Computed values

orthorhombic ZrSiAs (Pnma) / r2SCAN / DOS(E$_{F}$): 0.45 per eV per atom
cubic UPdAu$_4$ (F$\bar{4}$3m) / PBEsol / volumetric mass density: 17.06 g cm⁻³ / mean distance to the closest neighbouring atom: 2.841 Å / lattice parameter along the a axis: 7.610 Å / mean distance between the gold site and the 6 closest atoms: 2.691 Å
tetragonal WTa$_{2}$Zr (P4/mmm) / r2SCAN / electron-phonon resistivity at 300 K: 39 μΩ-cm
monoclinic Al$_{2}$Cu$_{2}$Se$_{3}$S (C2) / r2SCAN / highest lattice vibrational frequency: 447 cm-1 / highest LO phonon frequency at Γ: 447 cm-1 / average phonon frequency: 203 cm-1 / Θ$_{D}$ from the first moment of the phonon DOS: 389 K / largest gap in the phonon spectrum: 55 cm-1 / zero-point vibrational energy: 37.7 meV/atom
rhombohedral Sn$_{2}$Nb$_{3}$Ti$_{3}$ (R32) / r2SCAN / largest atomic magnetic moment: 0.34 μB / saturation magnetization: 0.14 T / absolute value of the spin polarization at E$_{F}$: 9 % / energy gain of the FM state over the most stable alternative spin configuration: 5 meV per magnetic atom
cubic Cs$_{2}$SiH$_{6}$ (Fm$\bar{3}$m), +2% [001] uniaxial strain, lateral dimensions fixed / HSE06+BSE / binding energy of the lowest Q = 0 exciton: 0.785 eV / refractive index n at 589 nm with electron-hole interaction: 1.941
Al6N3PAs2 (P31m) / r2SCAN / volumetric mass density: 3.411 g cm⁻³ / mean distance to the closest neighbouring atom: 2.040 Å / lattice parameter along the a axis: 6.082 Å / c: 5.846 Å / mean distance between the Al site and its first-shell neighbors: 2.061 Å
cubic CdBaNaSb (P$\bar{4}$3m) / PBEsol / v$_{t}$ (polycrystal): 1.142 km s⁻¹ / Debye temperature from elastic constants: 121.3 K
Li2CeN2 (P-3m1), electrons / HSE06 + spin-orbit coupling (remark: The electrons are so heavy that they may hop rather than move in bands, which the calculation assumes) / Seebeck coefficient α for a doping density of 1e+18/cm³ at 300 K: -813 μV K⁻¹ / Seebeck coefficient α for a doping density of 1e+19/cm³ at 300 K: -614 μV K⁻¹ / Seebeck coefficient α for a doping density of 1e+20/cm³ at 300 K: -416 μV K⁻¹ / Seebeck coefficient α for a doping density of 1e+21/cm³ at 300 K: -221 μV K⁻¹
AgAlGeSe4 (I-4), (121) surface / r2SCAN (remark: may be polar) / E$_{surf}$: 0.5 J m-2
InNbO4 (C2/m), O vacancy, site 4i at 0.13 0 0.99 / r2SCAN with HSE06 band edges / E(2+/0) - E$_{VBM}$: 2.75 eV / E$_{CBM}$ - E(2+/0): 2.30 eV / acceptor ionization energy (0/1−): 3.91 eV / E(1−/2−) - E$_{VBM}$: 4.80 eV
monoclinic RuTiCa$_{2}$O$_{6}$ (P2$_{1}$/c) / r2SCAN / E$_{hull}$ (compound itself excluded from the hull): 0 meV/atom / electronic DOS g(E$_{F}$): 0.15 per eV per atom
tetragonal NiCoSi$_{4}$ (P4/mmm) / r2SCAN / bulk elastic modulus: 189 GPa
tetragonal CrCaO$_{4}$ (I4$_{1}$/amd), point defect Vac$_{\mathrm{Cr}}$ / r2SCAN with HSE06 band edges / E(2+/1+) - E$_{VBM}$: 0.63 eV / E$_{CBM}$ - E(2+/1+): 3.06 eV / E(1+/0) - E$_{VBM}$: 2.87 eV / donor ionization energy (1+/0): 0.83 eV
magnesium (0001) (P6$_{3}$/mmc)/hafnium diselenide (0001) (P$\bar{3}$m1) Schottky contact / r2SCAN+rVV10 with HSE06 band edges (remark: this method failed a lab check: a barrier's change between two metals on one substrate) / n-type SBH: 0.181 eV / p-type SBH: 0.818 eV
monoclinic Li$_{2}$Cr$_{2}$O$_{7}$·2H$_{2}$O (Cc) / r2SCAN + spin-orbit coupling / spin splitting ΔE$_{VB}$: 3 meV / energy separation of the spin-split conduction bands: 0.00 meV